{"formula": "WMo5N6", "sg": "C2/m", "xc": "PET-OMat-S (machine-learned potential)", "unit cell volume [Å³]": 241.6, "number of atoms in the cell": 24}